{"compound": "CdZn3SSe3", "space_group": "R3m, #160", "method": "Stillinger-Weber (force field)", "unit-cell volume (hexagonal axes) [Å³]": 557.8, "number of atoms in the cell": 24}
{"compound": "SnPbS2", "space_group": "Pm, #6", "method": "rev-vdW-DF2", "cell volume (4 atoms) [Å³]": 101.7, "volume per atom [Å³]": 25.42}
{"compound": "YAgSSe", "space_group": "P21", "method": "MACE-MPA-0 (machine-learned potential)", "cell volume V [Å³]": 187.6, "number of formula units Z": 2}
{"compound": "HCl", "space_group": "Cmc21, #36", "method": "DFT (r2SCAN)", "volume of the conventional unit cell [Å³]": 158.3, "number of atoms in the cell": 8}
{"compound": "NiCu2Pt", "space_group": "F-43m", "method": "DFT (PBE)", "cell volume (Z = 4) [Å³]": 205.4, "volume per atom [Å³]": 12.84}
{"compound": "NaLiPdTe2", "space_group": "Cmc21, #36", "method": "DFT (r2SCAN)", "unit cell volume (20 atoms) [Å³]": 501.6, "volume per atom [Å³]": 25.08}
{"compound": "AgZr3Se6", "space_group": "P-31m, #162", "method": "r2SCAN+rVV10", "volume of the unit cell [Å³]": 242.6, "number of formula units Z": 1}
{"compound": "Eu2STe", "space_group": "P4/mmm, #123", "method": "DFT (PBE)", "cell volume V [Å³]": 120.5, "number of formula units Z": 1}
{"compound": "ZnO", "space_group": "F-43m", "method": "DFT (PBE)", "cell volume V [Å³]": 98.50, "number of atoms in the cell": 8, "volume per atom [Å³]": 12.31}
{"compound": "Sc2ZrAlC", "space_group": "P4/mmm, #123", "method": "PET-OMAD-S (machine-learned potential)", "cell volume V (Z = 1) [Å³]": 88.95}
{"compound": "LuNaH2F2", "space_group": "R3m, #160", "method": "PBE+D3(BJ)", "cell volume (hexagonal axes) [Å³]": 230.8, "number of atoms in the cell": 18}
{"compound": "AgAl3", "space_group": "Cmmm", "method": "DFT (PBE)", "unit-cell volume (Z = 2) [Å³]": 134.5}
{"compound": "Ta2Nb4C3", "space_group": "C2/m, #12", "method": "DFT (LDA)", "conventional cell volume (18 atoms) [Å³]": 243.2}
{"compound": "In5GaAsPSb4", "space_group": "Cm, #8", "method": "HISS+SOC", "unit cell volume [Å³]": 731.7, "number of formula units Z": 2}
{"compound": "Ba3LaLu2ScO9", "space_group": "I4mm", "method": "DFT (r2SCAN)", "unit-cell volume [Å³]": 528.0, "number of atoms in the cell": 32}
{"compound": "TaRu3Al2", "space_group": "P4/mmm, #123", "method": "HISS", "unit cell volume [Å³]": 83.54, "number of formula units Z": 1}
{"compound": "NbRe2", "space_group": "I4/mmm, #139", "method": "DFT (r2SCAN)", "unit cell volume (6 atoms) [Å³]": 94.64, "volume per atom [Å³]": 15.77}
{"compound": "Zn2SiGeP3Sb", "space_group": "P1", "method": "DFT (LDA)", "unit cell volume [Å³]": 164.1, "number of atoms in the cell": 8, "volume per atom [Å³]": 20.52}
{"compound": "Mg5ZnGa6", "space_group": "Immm, #71", "method": "DFT (r2SCAN)", "volume of the conventional unit cell [Å³]": 431.0, "number of atoms in the cell": 24, "volume per atom [Å³]": 17.96}
{"compound": "SrHgF6", "space_group": "R-3m", "method": "DFT (r2SCAN)", "volume of the conventional unit cell (hexagonal axes) [Å³]": 338.2, "number of formula units Z": 3}
{"compound": "CaAsP", "space_group": "Pm, #6", "method": "DFT (r2SCAN)", "unit cell volume (Z = 2) [Å³]": 130.8, "volume per atom [Å³]": 21.80}
{"compound": "Sn2Sb2Te5", "space_group": "P-3m1, #164", "method": "r2SCAN+rVV10", "unit-cell volume [Å³]": 290.6, "number of formula units Z": 1, "volume per atom [Å³]": 32.29}
{"compound": "ScNiRu2C", "space_group": "P4/mmm, #123", "method": "DFT (r2SCAN)", "cell volume (Z = 1) [Å³]": 63.25, "volume per atom [Å³]": 12.65}
{"compound": "CoCu8", "space_group": "I4/mmm", "method": "SevenNet-0 (machine-learned potential)", "conventional cell volume (Z = 2) [Å³]": 211.2}
{"compound": "In3AlAs2Sb2", "space_group": "P3m1", "method": "GAM", "conventional cell volume [Å³]": 262.7, "number of atoms in the cell": 8, "volume per atom [Å³]": 32.84}
{"compound": "Sc3PdSi2", "space_group": "Pnma, #62", "method": "DFT (r2SCAN)", "unit-cell volume [Å³]": 455.5, "number of formula units Z": 4}
{"compound": "Ba5In2", "space_group": "C2/c, #15", "method": "DFT (r2SCAN)", "volume of the unit cell [Å³]": 1362, "number of formula units Z": 4}
{"compound": "La2Mg6Ag3", "space_group": "P-62m, #189", "method": "DFT (r2SCAN)", "unit-cell volume [Å³]": 275.0, "number of formula units Z": 1, "volume per atom [Å³]": 25.00}
{"compound": "Hg3TeSe2", "space_group": "Cc, #9", "method": "r2SCAN+rVV10", "volume of the unit cell (Z = 4) [Å³]": 739.4, "volume per atom [Å³]": 30.81}
{"compound": "LuB2C2", "space_group": "I4/mcm, #140", "method": "DFT (r2SCAN)", "unit-cell volume [Å³]": 194.3, "number of formula units Z": 4, "volume per atom [Å³]": 9.715}
{"compound": "CsLiMgTe2", "space_group": "C2/m, #12", "method": "DFT (r2SCAN)", "volume of the conventional unit cell [Å³]": 703.2, "number of atoms in the cell": 20}
{"compound": "BeHg3S2Se2", "space_group": "R3m, #160", "method": "DFT (PBEsol)", "unit cell volume (hexagonal axes) [Å³]": 580.0, "number of atoms in the cell": 24}